DFT results

Within r²SCAN+U, KCoPt2O6 (P-31m) (temperature: 300) is found to have a lattice thermal conductivity along c at 300 K by the Boltzmann equation in r2SCAN+U of 1.24 W/(m K). orthorhombic silver copper oxide (AgCu3O2) (Cmce, #64) (temperature: 300) was studied in r²SCAN+U, where its lattice thermal conductivity along c at 300 K by the Boltzmann equation in r2SCAN+U equals 1.28 W/(m K).